Simulation summary

## triclinic Ag<sub>8</sub>AlAs<sub>7</sub>Se<sub>16</sub> [P-1]
r2SCANh results
cell volume V (Z = 1): 714.9 Å³